orthorhombic C7H7N3O3 (Pmn21) by r2SCAN+rVV10 → m*h,a 16 m_e
tetragonal copper iron bromide (Cu2FeBr4) (I-42m) by r2SCAN+U+rVV10 → in-plane (ab) hole effective mass 3.3 m_e
rhombohedral potassium thorium tungsten oxide (K2ThW3O12) (R-3m) by r²SCAN → in-plane (ab) hole effective mass 3.3 m_e, c-axis hole effective mass 1.3 m_e
trigonal Ag2 C2 Ca1 O6 (P-3) by r2SCAN+rVV10 → in-plane (ab) hole effective mass 2.1 m_e
monoclinic Ge1 La2 S5 (P21/c) by r²SCAN → hole mass 19° off [10−1] 0.58 m_e, b-axis hole effective mass 1.4 m_e, hole mass 17° off [101] 4.8 m_e
Cs2Mn(SeO4)2·6H2O (P21/c) by r2SCAN+U → hole eff. mass (10° from a) 29 m_e
rhombohedral O8 Pb1 S2 Zn1 (R-3) by r²SCAN → in-plane (ab) hole effective mass 4.3 m_e, c-axis hole effective mass 14 m_e
hexagonal cesium sodium bismuth arsenide (Cs4Na2BiAs) (P-6m2) by r2SCAN+rVV10 → in-plane (ab) hole effective mass 3.8 m_e, c-axis hole effective mass 3.6 m_e
monoclinic Ba1 Li2 O7 P2 (C2/c) by r²SCAN → hole mass 4° off [101] 4.0 m_e, hole eff. mass (31° from a) 6.6 m_e
rhombohedral barium chromium sulfide (Ba3Cr2S6) (R-3c) by r²SCAN → in-plane (ab) hole effective mass 1.7 m_e, c-axis hole effective mass 2.7 m_e
rhombohedral lanthanum technetium oxide (La6TcO12) (R-3) by r²SCAN → in-plane (ab) hole effective mass 9.3 m_e, c-axis hole effective mass 9.2 m_e
monoclinic nickel aluminum chloride (NiAl2Cl8) (C2/c) by r2SCAN+U+rVV10 → mh* (9° from c*) 5.5 m_e, b-axis hole effective mass 6.0 m_e, hole eff. mass (9° from a) 9.9 m_e
Bi3TaO7 (C2221) by r²SCAN → m*h,a 1.6 m_e, b-axis hole effective mass 2.6 m_e, c-axis hole effective mass 5.1 m_e
KAg2VCl6 (R3) by r2SCAN+U+rVV10 → in-plane (ab) hole effective mass 4.9 m_e, c-axis hole effective mass 5.6 m_e
monoclinic Li5 P3 Si1 (Cc) by r²SCAN → b-axis hole effective mass 0.95 m_e, hole effective mass at 10° from the c axis 2.0 m_e, mh at 10° to the (100) plane normal 4.6 m_e
monoclinic strontium calcium fluoride (Sr2CaF7) (C2/m) by r²SCAN → valence-band hole effective mass 10 m_e, energy offset ΔE to the next same-spin valence band 0.04 eV